DFT results

| Compound | Space group | Functional | Result |
|---|---|---|---|
| Al2Cu5Zn | P4/mmm | r2SCAN | ρλ product along the least favorable axis 9.47 ×10⁻¹⁶ Ω m² |
| Au4Ge4La3 | C2/m | r2SCAN | ρλ product along the least favorable axis 55.0 ×10⁻¹⁶ Ω m² |
| LaRu2GeN | Cmcm | r2SCAN | ρλ product along the least favorable axis 26.8 ×10⁻¹⁶ Ω m² |
| GaSiY2 | Amm2 | r2SCAN | ρλ product along the least favorable axis 175 ×10⁻¹⁶ Ω m² |
| GaGe2La | P-3m1 | r2SCAN | ρλ product along the least favorable axis 54.1 ×10⁻¹⁶ Ω m² |
| Co2Mn | C2/m | r2SCAN | ρλ product along the least favorable axis 12.4 ×10⁻¹⁶ Ω m²; degree of spin polarization of the current 72 % |
| Ca2Ir2Mg | C2/c | r2SCAN | ρλ product along the least favorable axis 50.0 ×10⁻¹⁶ Ω m²; degree of spin polarization of the current 15 % |
| CCuNiY2 | P4/mmm | r2SCAN | ρλ product along the least favorable axis 16.6 ×10⁻¹⁶ Ω m² |